Simulation summary

AuRhO2 in P63/mmc by HSE06 hybrid DFT → cell volume V (8 atoms) 100.7 Å³, volume per atom 12.58 Å³
NiAlPb in F-43m by EAM (force field) → conventional cell volume (12 atoms) 261.8 Å³
CdTe in I4/mmm by DFT-LDA → cell volume V 234.9 Å³, number of atoms in the cell 8
KNbS3 in Amm2 by r2SCAN meta-GGA (remark: doubtful: it relaxed to a cell whose proportions differ from the given one's by over 8%) → conventional cell volume (10 atoms) 249.6 Å³
In2Ga2AlN5 in I-4m2 by r2SCAN meta-GGA → volume of the unit cell 254.3 Å³, number of formula units Z 2, volume per atom 12.72 Å³
RuBe3Cd4Sn8P16 in I-4 by r2SCAN meta-GGA → unit-cell volume 1464 Å³, number of formula units Z 2
Cs2Rb2AgAu3S2Se2 in P1 by DFT (PBEsol) (remark: doubtful: it relaxed to a cell whose proportions differ from the given one's by over 8%) → volume of the unit cell 434.4 Å³, number of formula units Z 1
Mn2C in P-31m by r2SCAN meta-GGA → unit cell volume (Z = 3) 93.51 Å³